Q: What does r2SCAN meta-GGA give for BaMg2(AsO4)2 [R-3]?
A: The C$_{V}$ at 50 K is 39 J/(mol K), the C$_{V}$ at 100 K is 98 J/(mol K), the C$_{V}$ at 200 K is 186 J/(mol K), the C$_{V}$ at 298 K is 235 J/(mol K), the C$_{V}$ at 600 K is 294 J/(mol K) and the C$_{V}$ at 1000 K is 312 J/(mol K).

Task: estimate the PBEsol+DMFT result for NiTe [R$\bar{3}$m, No. 166] (ε = +2% along [1$\bar{1}$00], all other strain components zero).
Answer: electronic specific-heat coefficient γ 4.094 mJ/(mol K²)

Q: What does r2SCAN+rVV10 give for Cu$_{2}$AgSe$_{2}$ [P$\bar{3}$m1, No. 164]?
A: The formation energy relative to the convex hull is 102 meV/atom, the E$_{coh}$ is 3.43 eV/atom, the total density of states (TDOS) at E$_{F}$ is 0.49 per eV per atom, the unenhanced Sommerfeld coefficient γ is 5.80 mJ/(mol K²) and the density is 6.68 g/cm^3.

Q: What does r2SCAN, harmonic, at constant volume give for Al$_{2}$Cu$_{2}$TeSe$_{3}$ [C2, No. 5]?
A: The lattice specific heat at 298 K in the harmonic approximation (r2SCAN) is 184.8 J/(mol K).

Q: What does r2SCAN meta-GGA give for CuTiGeAs [P4/nmm, No. 129]?
A: The formation energy relative to the convex hull is 72 meV/atom, the E$_{coh}$ is 4.29 eV/atom, the total density of states (TDOS) at E$_{F}$ is 0.21 per eV per atom, the unenhanced Sommerfeld coefficient γ is 2.00 mJ/(mol K²) and the density is 7.09 g/cm^3.

Q: What does PET-OMAD-S (machine-learned potential) give for MoSi2-type PdTi$_{2}$ [I4/mmm, No. 139]?
A: The lowest optical-branch frequency at the BZ center (negative for an imaginary mode) is 157.3 cm^-1, the mean coefficient of linear thermal expansion at T = 300 K is 11.77 ×10⁻⁶ K⁻¹, the Grüneisen constant γ at 300 K is 1.925, the C$_{p}$ at 300 K is 71.04 J/(mol K) and the entropy at 298.15 K is 95.13 J/(mol K).

Task: estimate the r2SCAN meta-GGA result for GaCuPd$_{2}$ [I4/mmm, No. 139].
Answer: formation energy relative to the convex hull 0.0 meV/atom, E$_{coh}$ 4.23 eV/atom, total density of states (TDOS) at E$_{F}$ 0.23 per eV per atom, unenhanced Sommerfeld coefficient γ 2.20 mJ/(mol K²) and density 10.49 g/cm^3

Task: estimate the r2SCAN meta-GGA result for Rh [Fm-3m].
Answer: mean coefficient of linear thermal expansion at T = 300 K 8.201 ×10⁻⁶ K⁻¹, Grüneisen constant γ at 300 K 2.371, C$_{p}$ at 300 K 24.82 J/(mol K) and entropy at 298.15 K 31.52 J/(mol K)
Experimentally, Rh (Fm-3m) has a linear thermal expansion coefficient of 8.3 10⁻⁶/K (273 to 373 K), a Grüneisen parameter of 2.23, a heat capacity of 25 J/(mol K) (at STP) and a standard entropy of 31.5 J/(mol K) (298 K).

Task: estimate the r2SCAN meta-GGA result for Ni$_{2}$Nb$_{2}$Ti$_{2}$C [I$\bar{4}$m2, No. 119].
Answer: formation energy relative to the convex hull 8 meV/atom, E$_{coh}$ 6.08 eV/atom, total density of states (TDOS) at E$_{F}$ 0.90 per eV per atom, unenhanced Sommerfeld coefficient γ 14.84 mJ/(mol K²) and density 7.15 g/cm^3

Task: estimate the r2SCAN meta-GGA result for NiTi$_{6}$Te$_{2}$ [P$\bar{6}$2m, No. 189].
Answer: formation energy relative to the convex hull 0.0 meV/atom, E$_{coh}$ 4.64 eV/atom, total density of states (TDOS) at E$_{F}$ 0.69 per eV per atom, unenhanced Sommerfeld coefficient γ 14.67 mJ/(mol K²), density 6.39 g/cm^3 and formation enthalpy with spin-orbit coupling -0.486 eV/atom

Q: What does PET-OMAD, anharmonic (SCPH), at 300 K, on a structure that the potential relaxed and DFT didn't give for CdNa$_{4}$OF$_{4}$ [P4/mmm, No. 123] (temperature: 300)?
A: The MLIP-based SCPH volume V at T = 300 K is 12.96 Å3/atom and the vibrational entropy at 300 K from SCPH with a machine-learning potential is 265 J/(mol K).

Task: estimate the r2SCAN meta-GGA result for InSrSi [P6$_{3}$/mmc, No. 194].
Answer: formation energy relative to the convex hull 76 meV/atom, E$_{coh}$ 3.40 eV/atom, total density of states (TDOS) at E$_{F}$ 0.31 per eV per atom, unenhanced Sommerfeld coefficient γ 2.22 mJ/(mol K²) and density 4.63 g/cm^3

Q: What does r2SCAN meta-GGA give for Ta4VMo3 [Pmmm]?
A: The formation energy relative to the convex hull is 29 meV/atom, the E$_{coh}$ is 6.83 eV/atom, the total density of states (TDOS) at E$_{F}$ is 0.78 per eV per atom, the unenhanced Sommerfeld coefficient γ is 14.72 mJ/(mol K²), the density is 13.32 g/cm^3 and the formation enthalpy with spin-orbit coupling is -0.164 eV/atom.

Q: What does r2SCAN meta-GGA give for Sn$_{3}$Rh$_{4}$ScLa$_{2}$ [P$\bar{4}$m2, No. 115]?
A: The formation energy relative to the convex hull is 78 meV/atom, the E$_{coh}$ is 5.20 eV/atom, the total density of states (TDOS) at E$_{F}$ is 0.67 per eV per atom, the unenhanced Sommerfeld coefficient γ is 15.9 mJ/(mol K²), the density is 8.33 g/cm^3 and the formation enthalpy with spin-orbit coupling is -0.860 eV/atom.

Q: What does PBEsol+DMFT give for Co$_{5}$Mo$_{2}$Cr [Cmmm, No. 65]?
A: The electronic specific-heat coefficient γ is 39.448 mJ/(mol K²).

Task: estimate the PBEsol+DMFT result for Ag$_{2}$RhIrCa$_{4}$N$_{2}$ [I4/mmm, No. 139].
Answer: electronic specific-heat coefficient γ 8.82 mJ/(mol K²)